Calculated properties

When PbCu2MnCl8 (No. 2) is calculated with r2SCAN+U+rVV10, the nearest-neighbour Cu–Cl distance is 2.23 angstrom, the nearest-neighbour Mn–Cl distance is 2.32 angstrom and the nearest-neighbour Pb–Cl distance is 2.87 angstrom.
We ran r2SCAN+rVV10 with HSE06 band edges on C2/m Nb6C5(021) on P42/mnm MgF2(101) (remark: this method failed a lab check: a barrier's change between two metals on one substrate) and found that its Schottky barrier to the conduction band is 2.26 eV and its Schottky barrier to the valence band is 7.38 eV.
When MgScHfN3 (No. 151) is calculated with r²SCAN, the magnetic moment per atom is 0.00 μB/atom.
When Pt3InO6 (No. 65) is calculated with r²SCAN, the interband ε2 at 3 eV is 7.3 and the interband ε2 at 5 eV is 7.6.
We ran r²SCAN on LaRu2Al3 (No. 63) and found that its per-atom electron population of the occupied La(5d) states is 2.1, its centroid of the occupied La 5d PDOS (EF = 0) is -2.10 eV, its per-atom electron population of the occupied La(4f) states is 0.2, its centroid of the occupied La 4f PDOS (EF = 0) is -1.52 eV, its per-atom electron population of the occupied Ru(4d) states is 7.6 and its centroid of the occupied Ru 4d PDOS (EF = 0) is -2.10 eV.
When a Hf3Ni/a-HfO2 stack is calculated with r²SCAN (remark: a learned potential made the glass; this method failed a lab check: effective work function on HfO₂), the Φm,eff is 3.483 eV.
We ran r²SCAN on the (10-10) surface of HfN (P63/mmc) (5.4 Å film) and found that its mean nearest-neighbour distance is 2.168 angstrom, its z_max − z_min of the slab's atomic positions is 3.984 angstrom and its minimum interatomic distance is 2.147 angstrom.
We ran r²SCAN on Rh4Zn2AlSn (No. 123) and found that its interband ε2 at 0.5 eV is 13, its interband ε2 at 0.75 eV is 16, its interband ε2 at 1 eV is 20, its interband ε2 at 1.25 eV is 22, its interband ε2 at 1.5 eV is 21 and its interband ε2 at 2 eV is 19.
We ran DD-RSH-CAM on the point defect Nb_Ti in geikielite (magnesium metatitanate) and found that its donor level (1+/0) above Ev is 5.20 eV, its donor level (1+/0) below Ec is 1.57 eV, its acceptor level (0/1-) above Ev is 5.78 eV and its acceptor level (0/1-) below Ec is 0.99 eV.
When La8Ge3AsTe4 (R-3m) is calculated with r2SCAN+rVV10 (remark: metallic, and in good metals electrons carry most of the heat), the bulk modulus divided by modulus of rigidity is 1.69, the longitudinal wave speed cL is 4.18 km s⁻¹, the shear-wave speed cs is 2.40 km s⁻¹, the mean acoustic wave velocity is 2.67 km s⁻¹, the Debye temperature (ΘD) is 250 K and the minimum lattice thermal conductivity κ_min is 0.49 W m-1 K-1.
We ran r²SCAN on LiSr2MnH6 (Fm-3m) and found that its atomization energy per atom is 2.73 eV per atom and its density ρ is 3.87 g/cm3.
When HfCoP (Pnma) is calculated with HSE06 + spin-orbit coupling, the relaxation-time-normalized electrical conductivity of the undoped crystal parallel to the a axis at room temperature is 14 ×10¹⁸ per Ω m s, the relaxation-time-normalized electrical conductivity of the undoped crystal parallel to the a axis at 600 K is 14 ×10¹⁸ per Ω m s, the relaxation-time-normalized electrical conductivity of the undoped crystal parallel to the a axis at 900 K is 16 ×10¹⁸ per Ω m s, the b-axis electrical conductivity per relaxation time σ/τ of the undoped material at room temperature is 27 ×10¹⁸ per Ω m s, the b-axis electrical conductivity per relaxation time σ/τ of the undoped material at 600 K is 35 ×10¹⁸ per Ω m s and the b-axis electrical conductivity per relaxation time σ/τ of the undoped material at 900 K is 46 ×10¹⁸ per Ω m s.
When Ag3MoO3F3 (No. 146) is calculated with r²SCAN, the average Ag Bader charge is 0.79 e, the average Mo Bader charge is 2.83 e, the average O Bader charge is -0.99 e and the average F Bader charge is -0.75 e.
We ran r2SCAN+rVV10 on Sr2CeThAs4 (No. 10) and found that its V/N is 28.9 Å3/atom.
We ran r²SCAN on Y2MgPt4Al3 (No. 115) and found that its average Y Bader charge is 1.82 e, its average Mg Bader charge is 1.57 e, its average Pt Bader charge is -2.63 e and its average Al Bader charge is 1.77 e.
We ran r2SCAN+D3(BJ) on the (111) Sr2Rh surface (No. 225) (8.3-Å-thick slab) and found that its mean density of states in a window of roughly ±0.2 eV centred on EF is 1.046 states/eV per atom.